Task: estimate the MACE-MPA-0+D3(BJ) (machine-learned potential) result for InGaPAs (Cm).
Answer: cell volume V 585.1 Å³ and number of atoms in the cell 24

Task: estimate the PBE result for Na3BiO4 (P2/c).
Answer: unit cell volume 218.4 Å³ and number of atoms in the cell 16

Q: What does r2SCAN+U give for CsRbCoO3 (Ama2)?
A: The cell volume V (24 atoms) is 506.4 Å³ and the volume per atom is 21.10 Å³.

Q: What does r2SCAN give for Zr7N6 (R-3)?
A: The volume of the unit cell (hexagonal axes) is 507.8 Å³, the number of formula units Z is 3 and the volume per atom is 13.02 Å³.